{"compound": "AgCdZnTe3", "space_group": "C2/m", "method": "r²SCAN+rVV10", "conventional cell volume [Å³]": 718.6, "number of atoms in the cell": 24}
{"compound": "MoPtSe4", "space_group": "P-6m2, no. 187", "method": "LDA", "conventional cell volume [Å³]": 118.1, "number of formula units Z": 1, "volume per atom [Å³]": 19.68}
{"compound": "Fe6GeSb3", "space_group": "P63/m, no. 176", "method": "r²SCAN", "conventional cell volume [Å³]": 342.6, "number of formula units Z": 2, "volume per atom [Å³]": 17.13}
{"compound": "InPO2", "space_group": "R-3m", "method": "SevenNet-l3i5 (machine-learned potential)", "remark": "doubtful: it relaxed to a cell whose proportions differ from the given one's by over 8%", "conventional cell volume (hexagonal axes, 12 atoms) [Å³]": 185.8, "volume per atom [Å³]": 15.48}
{"compound": "C7H5I2NO2", "space_group": "P-1, no. 2", "method": "r²SCAN+D3(BJ)", "conventional cell volume (34 atoms) [Å³]": 453.0}
{"compound": "C38H34Br2P2Pd", "space_group": "P-1, no. 2", "method": "r²SCAN+rVV10", "conventional cell volume (77 atoms) [Å³]": 794.6}
{"compound": "Ca2GeSiN4", "space_group": "I-4, no. 82", "method": "optB88-vdW", "conventional cell volume [Å³]": 205.5, "number of atoms in the cell": 16, "volume per atom [Å³]": 12.84}
{"compound": "Ag3Al5", "space_group": "Cm, no. 8", "method": "GGA-PBEsol", "conventional cell volume [Å³]": 259.5, "number of formula units Z": 2}
{"compound": "Tl2CdGeS4", "space_group": "I-42m, no. 121", "method": "r²SCAN+SOC", "conventional cell volume [Å³]": 401.8, "number of formula units Z": 2}
{"compound": "B2NSb", "space_group": "R3m, no. 160", "method": "PET-MAD-S 1.6 (machine-learned potential)", "conventional cell volume (hexagonal axes, Z = 3) [Å³]": 148.3}
{"compound": "Sr2YAgS4", "space_group": "P2/m", "method": "optB88-vdW", "conventional cell volume (Z = 1) [Å³]": 195.0, "volume per atom [Å³]": 24.37}
{"compound": "RbTlO2", "space_group": "R-3m, no. 166", "method": "LDA", "conventional cell volume (hexagonal axes) [Å³]": 191.4, "number of formula units Z": 3}
{"compound": "LaGaOS2", "space_group": "Pbcm, no. 57", "method": "r²SCAN", "conventional cell volume (Z = 4) [Å³]": 371.5}
{"compound": "TiHfO4", "space_group": "Cmmm, no. 65", "method": "LDA", "conventional cell volume [Å³]": 133.1, "number of formula units Z": 2}
{"compound": "Ti10PdPt", "space_group": "C2/m, no. 12", "method": "HSE", "conventional cell volume (24 atoms) [Å³]": 393.1}
{"compound": "Tl3Sc2USe6", "space_group": "C2/m", "method": "r²SCAN+rVV10", "conventional cell volume (24 atoms) [Å³]": 650.6}